Simulation summary

compound & symmetry & case & method & remark & result \\
\hline
Y$_{3}$Mg$_{3}$IrCuAl & P-6 & - & DFT-r2SCAN & - & Al 3p orbital occupancy per atom 2.8; barycentre of the filled part of the Al 3p band referenced to the Fermi energy -1.62 eV \\
amorphous Cu57Y43 & - & - & DFT-r2SCAN & a learned potential made the glass & harmonic c$_{V}$ at 100 K 0.254 J/(g K); harmonic c$_{V}$ at 150 K 0.294 J/(g K); harmonic c$_{V}$ at 200 K 0.311 J/(g K); harmonic c$_{V}$ at 250 K 0.319 J/(g K); harmonic c$_{V}$ at 300 K 0.324 J/(g K); harmonic c$_{V}$ at 400 K 0.329 J/(g K) \\
TaW2Mo5Ge4Si12 & P4/mmm & interstitial H & DFT-r2SCAN & - & binding energy of a single interstitial H atom -1.12 eV; V(host + one H atom) − V(host) 3.3 Å^3; Δμ$_{tot}$ of the cell upon incorporation of a single H atom 0.00 μB \\
Tm$_{3}$GaN & Pm-3m & - & r²SCAN, with independent particles & - & film extinction coefficient at 365 nm 2.61; n$_{film}$(365 nm) 2.00 \\
Ba$_{2}$CaIr$_{4}$Ge$_{4}$ & Cmcm & - & DFT-r2SCAN & - & Ba 5p orbital occupancy per atom 6.0; barycentre of the filled part of the Ba 5p band referenced to the Fermi energy -13.57 eV; Ir 5d orbital occupancy per atom 8.2; barycentre of the filled part of the Ir 5d band referenced to the Fermi energy -2.85 eV; Ge 4s orbital occupancy per atom 1.5; barycentre of the filled part of the Ge 4s band referenced to the Fermi energy -9.01 eV \\
Zn$_{0.25}$Mn$_{0.75}$S & F-43m & random mixed crystal & DFT-r2SCAN & - & formation energy per atom -1.07 eV per atom \\
ordered SnTe$_{0.5}$S$_{1.5}$ & C2/m & - & r²SCAN+rVV10 & - & formation energy per atom -0.40 eV per atom \\
RbSc$_{3}$Se$_{4}$ & P6$_{3}$/mmc & - & DFT-r2SCAN & - & formation energy per atom -1.83 eV per atom \\
YZrRhCu & F-43m & - & DFT-r2SCAN & - & imaginary part of the interband dielectric function at 3 eV 9.8; imaginary part of the interband dielectric function at 5 eV 12 \\
Ba$_{3}$Pd$_{4}$As$_{4}$ & Pmmm & - & DFT-r2SCAN & - & maximum ρλ over the transport axes 34.7 ×10⁻¹⁶ Ω m² \\
PdGa12Al6 & R-3 & - & DFT-r2SCAN & - & average Bader volume of Pd 21.5 Å^3; average Bader volume of Ga 20.4 Å^3; average Bader volume of Al 13.3 Å^3 \\
Pd$_{3}$Pt$_{3}$In$_{2}$ & Pmmm & - & DFT-r2SCAN & - & imaginary part of the interband dielectric function at 3 eV 13; imaginary part of the interband dielectric function at 5 eV 6.6 \\
FeNi$_{5}$ & P-62m & - & DFT-PBEsol & - & lowest zone-centre optic mode frequency (negative when imaginary) 158.7 cm^-1 \\
cubic ZnS(110) on a Mg$_{2}$Sn(110) substrate & - & - & r²SCAN+rVV10 & - & W$_{sep}$ 0.58 J/m^2; d$_{min}$ (film–substrate) 2.42 Å; dipole-induced potential shift at the interface 1.17 eV \\
TlSe-type TlInSe$_{2}$ & - & at 300 K & r²SCAN+rVV10 & - & lattice contribution to the thermal conductivity 0.75 W m⁻¹ K⁻¹; lattice thermal conductivity without isotope scattering 0.75 W m⁻¹ K⁻¹; lattice thermal conductivity κ$_{L}$ for 100 nm grains 0.67 W m⁻¹ K⁻¹; phononic thermal diffusivity 0.51 mm²/s; volumetric heat capacity at constant volume 1.45 MJ/(m³ K); heat-capacity-weighted mean anharmonic linewidth relative to frequency (%) 6.1 \\
Al$_{7}$Cr$_{3}$Te$_{14}$ & P-3 & - & r²SCAN+rVV10 & - & theoretical density 4.85 g/cm^3; E$_{hull}$ (compound itself excluded from the hull) 44 meV/atom; cohesive energy 3.48 eV per atom; DOS at E$_{F}$ 0.24 per eV per atom \\